[r2SCAN+D4] triclinic ordered Al0.25In0.75Se in P1: volume of the unit cell (8 atoms) = 215.8 Å³
[r2SCAN+rVV10] orthorhombic silicon monoselenide (SiSe) in Pnma: unit-cell volume = 175.1 Å³, number of formula units Z = 4, volume per atom = 21.89 Å³
[HSE06 hybrid DFT] tetragonal AgAlCd2S4 in I-42m: cell volume V = 374.6 Å³, number of formula units Z = 2
[r2SCAN meta-GGA] monoclinic Ba2O7Ta2 in C2/m: cell volume V = 450.5 Å³, number of atoms in the cell = 22, volume per atom = 20.48 Å³
[r2SCAN meta-GGA] La12ThAl3N6 in P4/mmm: cell volume = 541.4 Å³, number of atoms in the cell = 22, volume per atom = 24.61 Å³
[r2SCAN meta-GGA] tetragonal CsLi2RbTe2 in P4mm: conventional cell volume = 205.8 Å³, number of formula units Z = 1
[DFT (PBE)] La2VFe16 in R3m: unit cell volume (hexagonal axes) = 801.4 Å³, number of atoms in the cell = 57
[DFT-LDA] monoclinic Bi2Ge2STe4 in Cm: unit cell volume (Z = 2) = 540.7 Å³, volume per atom = 30.04 Å³
[optB88-vdW] LiBa4B3N6 in Im-3m: cell volume (28 atoms) = 487.8 Å³
[revTPSS] jeppeite (potassium hexatitanate) in C2/m: unit cell volume (42 atoms) = 538.9 Å³
[r2SCAN meta-GGA] rhombohedral Cl2FrI in R-3m: unit cell volume (hexagonal axes, Z = 3) = 450.9 Å³, volume per atom = 37.57 Å³
[DFT-LDA] orthorhombic ordered In0.8Ga0.2As in Imm2: unit cell volume (20 atoms) = 529.9 Å³, volume per atom = 26.50 Å³
[r2SCAN meta-GGA] monoclinic Co10Fe3Mn in Pm (remark: doubtful): unit-cell volume = 158.5 Å³, number of atoms in the cell = 14, volume per atom = 11.32 Å³
[MACE-MPA-0 (machine-learned potential)] cubic PbSnZr6 in Pm-3: unit cell volume = 179.3 Å³, number of atoms in the cell = 8
[r2SCAN meta-GGA] monoclinic Cd2PbRb2Se4 in C2/m: cell volume V (18 atoms) = 569.2 Å³, volume per atom = 31.62 Å³
[r2SCAN+D3(BJ)] rhombohedral As2S2Se in R3m: conventional cell volume (hexagonal axes, Z = 3) = 315.2 Å³